r²SCAN+U predicts that RbCr3O8 (space group C2/m) has a Curie–Weiss θ of -12 K.

r²SCAN+U+rVV10 gives MnK4Cl6 (space group Im-3m) a Curie–Weiss θ of -3.2 K. Experimentally, MnK4Cl6 (K4CdCl6 type, R-3c) has a Curie-Weiss temperature of -6 K (powder, fit between 13 and 80 K, magnetic susceptibility).

r²SCAN+U gives KFeCr2O9 (space group P2_1/m) a Curie–Weiss θ of 3.3 K.

r²SCAN+rVV10 gives Al2MnTe4 (space group I-42m) a Curie–Weiss θ of -55 K.

r²SCAN+U gives CrAl2O5 (space group C2/c) a Curie–Weiss θ of 46 K.

r²SCAN+U gives NiKAsF6 (space group P3) a Curie–Weiss θ of -0.56 K.

r²SCAN+U predicts that VNbCa2O6 (space group P2_1/c) has a Curie–Weiss θ of -29 K.

r²SCAN+rVV10 gives Ca5AgCl12 (space group C2/m) a Curie–Weiss θ of 1.2 K.